Computed values

We ran DFT-r2SCAN on Ti3VCo2 in P4/mmm and found that its average Bader volume of Ti is 10.9 Å3, its average Bader volume of V is 16.8 Å3 and its average Bader volume of Co is 17.2 Å3. We ran DFT-r2SCAN on Rh2AgGe in P4/mmm and found that its cell volume per atom is 14.6 A^3/atom.